{"compound": "ordered Mg₀.₅Cd₀.₅Se", "space_group": "Cm, no. 8", "method": "PET-OMAD-S (machine-learned potential)", "orientation-averaged linear thermal expansion coefficient αL(300 K) [ppm/°C]": 2.781, "mean Gruneisen parameter ⟨γ⟩ (300 K)": 0.275, "Cp at 300 K [J/(mol K)]": 47.22, "298.15 K entropy [J/(mol K)]": 78.74}
{"compound": "hcp Ru", "space_group": "P63/mmc", "method": "DFT-LDA", "orientation-averaged linear thermal expansion coefficient αL(300 K) [ppm/°C]": 5.589, "linear thermal expansivity normal to the c-axis at 300 K [ppm/°C]": 5.245, "linear thermal expansion coefficient parallel to the c axis at 300 K [ppm/°C]": 6.276, "mean Gruneisen parameter ⟨γ⟩ (300 K)": 2.086, "Cp at 300 K [J/(mol K)]": 23.67, "298.15 K entropy [J/(mol K)]": 27.00, "observed": "linear thermal expansion coefficient = 6.4 10⁻⁶/K (hcp), linear thermal expansion coefficient = 6.7 10⁻⁶/K (hcp, in the basal plane, 300 K), linear thermal expansion coefficient = 8.8 10⁻⁶/K (hexagonal, along c, 323 K), heat capacity = 24.1 J/(mol K) (hexagonal, 298 K), standard entropy = 28.53 J/(mol K) (hcp, 298 K)"}
{"compound": "HfSi", "space_group": "Fm-3m", "method": "GGA-PBEsol", "orientation-averaged linear thermal expansion coefficient αL(300 K) [ppm/°C]": 6.932, "mean Gruneisen parameter ⟨γ⟩ (300 K)": 1.329, "Cp at 300 K [J/(mol K)]": 45.10, "298.15 K entropy [J/(mol K)]": 58.34}
{"compound": "chalcopyrite magnesium germanium phosphide (MgGeP2)", "method": "GGA-PBEsol", "orientation-averaged linear thermal expansion coefficient αL(300 K) [ppm/°C]": 3.016, "mean Gruneisen parameter ⟨γ⟩ (300 K)": 0.374, "Cp at 300 K [J/(mol K)]": 87.32, "298.15 K entropy [J/(mol K)]": 105.44}
{"compound": "B2 CuY", "method": "PET-OMAD-S (machine-learned potential)", "orientation-averaged linear thermal expansion coefficient αL(300 K) [ppm/°C]": 14.59, "mean Gruneisen parameter ⟨γ⟩ (300 K)": 1.575, "Cp at 300 K [J/(mol K)]": 49.64, "298.15 K entropy [J/(mol K)]": 84.68}
{"compound": "AlScB₄", "space_group": "Pmmm, no. 47", "method": "GGA-PBEsol", "orientation-averaged linear thermal expansion coefficient αL(300 K) [ppm/°C]": 7.305, "mean Gruneisen parameter ⟨γ⟩ (300 K)": 1.495, "Cp at 300 K [J/(mol K)]": 96.30, "298.15 K entropy [J/(mol K)]": 68.70}
{"compound": "Nb6IrPt", "space_group": "Pm-3", "method": "r²SCAN", "orientation-averaged linear thermal expansion coefficient αL(300 K) [ppm/°C]": 5.928, "mean Gruneisen parameter ⟨γ⟩ (300 K)": 1.719, "Cp at 300 K [J/(mol K)]": 195.76, "298.15 K entropy [J/(mol K)]": 274.56}
{"compound": "Al₃TiN₄", "space_group": "Pm3̄m, no. 221", "method": "PET-OMAD-S (machine-learned potential)", "orientation-averaged linear thermal expansion coefficient αL(300 K) [ppm/°C]": 10.95, "mean Gruneisen parameter ⟨γ⟩ (300 K)": 2.640, "Cp at 300 K [J/(mol K)]": 136.32, "298.15 K entropy [J/(mol K)]": 88.40}
{"compound": "Ge3TiO8", "space_group": "Pmmm", "method": "r²SCAN", "orientation-averaged linear thermal expansion coefficient αL(300 K) [ppm/°C]": 4.912, "mean Gruneisen parameter ⟨γ⟩ (300 K)": 1.187, "Cp at 300 K [J/(mol K)]": 208.3, "298.15 K entropy [J/(mol K)]": 168.5}
{"compound": "ZrBa₂GeO₆", "space_group": "Fm3̄m, no. 225", "method": "GGA-PBEsol", "orientation-averaged linear thermal expansion coefficient αL(300 K) [ppm/°C]": 8.506, "mean Gruneisen parameter ⟨γ⟩ (300 K)": 1.698, "Cp at 300 K [J/(mol K)]": 205.8, "298.15 K entropy [J/(mol K)]": 215.4}
{"compound": "HfPd₃", "space_group": "Pm3̄m, no. 221", "method": "PET-OMAD-S (machine-learned potential)", "orientation-averaged linear thermal expansion coefficient αL(300 K) [ppm/°C]": 11.17, "mean Gruneisen parameter ⟨γ⟩ (300 K)": 2.290, "Cp at 300 K [J/(mol K)]": 98.24, "298.15 K entropy [J/(mol K)]": 146.68}
{"compound": "Bi₃Pt₄Sc₄Sb", "space_group": "P4̄3m, no. 215", "method": "GGA-PBEsol", "orientation-averaged linear thermal expansion coefficient αL(300 K) [ppm/°C]": 9.252, "mean Gruneisen parameter ⟨γ⟩ (300 K)": 1.755, "Cp at 300 K [J/(mol K)]": 290.0, "298.15 K entropy [J/(mol K)]": 447.6}
{"compound": "AlCu", "space_group": "Pmma, no. 51", "method": "PET-OMAD-S (machine-learned potential)", "orientation-averaged linear thermal expansion coefficient αL(300 K) [ppm/°C]": 21.70, "mean Gruneisen parameter ⟨γ⟩ (300 K)": 2.579, "Cp at 300 K [J/(mol K)]": 48.14, "298.15 K entropy [J/(mol K)]": 59.72, "observed": "AlCu (C2/m): linear thermal expansion coefficient = 11.9 10⁻⁶/K, heat capacity = 48.2 J/(mol K) (298 K)"}
{"compound": "B2 ScRu", "space_group": "Pm-3m", "method": "r²SCAN", "orientation-averaged linear thermal expansion coefficient αL(300 K) [ppm/°C]": 8.769, "mean Gruneisen parameter ⟨γ⟩ (300 K)": 1.646, "Cp at 300 K [J/(mol K)]": 48.44, "298.15 K entropy [J/(mol K)]": 63.22}
{"compound": "VTi₃C₄", "space_group": "Pm3̄m, no. 221", "method": "PET-OMAD-S (machine-learned potential)", "orientation-averaged linear thermal expansion coefficient αL(300 K) [ppm/°C]": 5.214, "mean Gruneisen parameter ⟨γ⟩ (300 K)": 1.330, "Cp at 300 K [J/(mol K)]": 139.84, "298.15 K entropy [J/(mol K)]": 105.84}
{"compound": "MoCa₂SeO₈", "space_group": "I4̄, no. 82", "method": "r²SCAN", "orientation-averaged linear thermal expansion coefficient αL(300 K) [ppm/°C]": 12.12, "mean Gruneisen parameter ⟨γ⟩ (300 K)": 1.332, "Cp at 300 K [J/(mol K)]": 224.8, "298.15 K entropy [J/(mol K)]": 227.2}